DFT results

## trigonal HfW2O8 (space group P-3m1, no. 164)
r²SCAN+D3(BJ)-ATM+SOC results
unit cell volume: 176.9 Å³
number of formula units Z: 1
volume per atom: 16.08 Å³

## trigonal ordered Sn0.25Si0.75 (space group P3m1, no. 156)
GFN1-xTB (tight binding) results
unit-cell volume: 96.49 Å³
number of atoms in the cell: 4

## tetragonal Y6Pd2LiAg3 (space group I4mm, no. 107)
DFT (r2SCAN) results
unit-cell volume (Z = 2): 555.2 Å³

## pyrochlore Y2Hf2O7
DFT (r2SCAN) results
unit cell volume: 1143 Å³
number of formula units Z: 8
volume per atom: 12.99 Å³

## H-phase Ti2AlN
optB88-vdW results
volume of the unit cell (8 atoms): 105.6 Å³
volume per atom: 13.20 Å³

## monoclinic Sn4PtS9Se (space group Cm, no. 8)
rVV10 results
volume of the unit cell: 694.8 Å³
number of formula units Z: 2
volume per atom: 23.16 Å³

## orthorhombic Rh2CdHg3 (space group Cmmm, no. 65)
HISS+SOC results
conventional cell volume: 211.6 Å³
number of formula units Z: 2

## monoclinic ordered MgSnS1.5Se0.5 (space group Pm, no. 6)
MACE-MPA-0 (machine-learned potential) results
cell volume V (8 atoms): 179.5 Å³
volume per atom: 22.44 Å³

## HfTeF2 (space group P4/mmm)
RPBE results
unit cell volume: 99.10 Å³
number of atoms in the cell: 4

## monoclinic FeScAs2O8 (space group P2/m, no. 10)
r²SCAN+U results
unit-cell volume (12 atoms): 122.4 Å³

## tetragonal Co5Be3GeSi (space group P4/nmm, no. 129)
DFT (r2SCAN) results
cell volume V: 189.4 Å³
number of atoms in the cell: 20
volume per atom: 9.470 Å³

## monoclinic La3CuAl (space group C2/m, no. 12)
DFT (r2SCAN) results
unit-cell volume (Z = 4): 563.2 Å³
volume per atom: 28.16 Å³

## monoclinic LuSeO3F (space group P21/m, no. 11)
DFT-PBEsol results
volume of the unit cell (12 atoms): 189.7 Å³

## monoclinic HfZrTi2Si4Ge4 (space group P2, no. 3)
DFT-PBE results
volume of the conventional unit cell: 197.0 Å³
number of formula units Z: 1

## Mo2S3 (space group P21/m)
MS2 results
unit cell volume (10 atoms): 165.0 Å³

## monoclinic LuZrCo2Si2 (space group P21/m, no. 11)
DFT-PBEsol results
unit cell volume (Z = 2): 177.4 Å³